CoAl(110) on N-ended Ta2N(0001) (ε-Fe2N structure) / r²SCAN+rVV10 / work of separation 2.39 J/m² / work of adhesion (at most twice the metal's surface energy) 2.39 J/m² / contact angle 96 degrees / spacing 1.45 Å
MgAg2SiS4 (space group Pc) / r²SCAN+U, scaled to measurement / energy of Mn²⁺'s emission from r2SCAN+U 2.15 eV
Na2CeNdSe4 (space group P2/m) / r²SCAN+rVV10 / mean electron mass 0.82 m_e
InMn4Zr5 (space group P4/mmm) / r2SCAN meta-GGA / energy of formation -0.10 eV/atom
MoWNb3 (space group C2/m) / r²SCAN+rVV10 / volume 16.9 Å³/atom
Nb8Zr(301) slab (space group I4/mmm) / r2SCAN meta-GGA / surface energy 2.09 J/m2
Mg2CeSi2 (space group P4/mmm) / r2SCAN meta-GGA / density 3.89 g/cm³
SnPuHgCl6 (space group P312) / r²SCAN+rVV10 / electron density of states mass 3.3 m_e / effective density of conduction states at 300 K 1.5e+20 per cm³ / distance to the next conduction band of its spin 0.66 eV / hole mass 2.3 m_e / hole density of states mass 2.5 m_e / effective density of valence states at 300 K 9.8e+19 per cm³
iodyl fluoride (space group Cc), +2% (010) biaxial strain / HSE06+D3(BJ) (remark: doubtful: it relaxed to a cell whose proportions differ from the given one's by over 8%) / calculated smallest direct gap 4.412 eV / energy relative to the unstrained cell 1.521 meV/atom / mean in-plane stress, positive in tension 0.708 GPa
C13H17Br2N5O2Pt (space group P-1) / DFT-LDA / calculated smallest direct gap 1.554 eV
NbLa2Sr2As5 (space group Pmc2_1), spin-paired calculation / r2SCAN meta-GGA / energy of formation -1.37 eV/atom
ThK2TeO6 (space group Fm-3m) / r2SCAN meta-GGA / energy of formation -2.38 eV/atom
Ru3WZr2Si3 (space group Amm2), +1.5% (001) biaxial strain / SG4 / volume 15.2 Å³/atom
RhNaF5 (space group C2/c) / r2SCAN meta-GGA / hole mass (along c) 3.2 m_e
Co2IrGeSi2 (space group P4mm) / DFT-LDA / volume 11.7 Å³/atom
Zr3La4O12 (space group P-1), electron carriers / HSE06 + spin-orbit coupling / Seebeck coefficient at 300 K (doping 1e+18 per cm³) -610 μV/K / Seebeck coefficient at 300 K (doping 1e+19 per cm³) -412 μV/K / Seebeck coefficient at 300 K (doping 1e+20 per cm³) -217 μV/K / Seebeck coefficient at 300 K (doping 1e+21 per cm³) -58 μV/K